Within MACE-MPA-0+D3(BJ) (machine-learned potential), Y2SSe2 in R3m is found to have a cell volume V (hexagonal axes, 15 atoms) of 398.7 Å³.
V2Nb4C3 in P31m was studied in optB88-vdW, where its unit cell volume (Z = 1) equals 118.1 Å³.
Sb2Sn2O7 in Fd-3m was studied in r²SCAN+D3(BJ)-ATM, where its volume of the conventional unit cell equals 1158 Å³, its number of atoms in the cell equals 88 and its volume per atom equals 13.16 Å³.
PbCd3Se4 in Cm was studied in HSE06 hybrid DFT, where its cell volume (Z = 2) equals 478.2 Å³.
Within optB86b-vdW, AsTeSe4 in C2/m is found to have a unit-cell volume (Z = 2) of 298.8 Å³.
Within PBEsol+D3(BJ), MgCd4Se3S2 in C2 is found to have a unit cell volume (20 atoms) of 519.8 Å³.
Sr2Te5Se in Cmm2 was studied in r2SCAN meta-GGA, where its unit cell volume equals 526.1 Å³ and its number of formula units Z equals 2.
Within BLYP, SrB2PbO6 in R-3 is found to have a volume of the conventional unit cell (hexagonal axes) of 412.5 Å³ and a number of formula units Z of 3.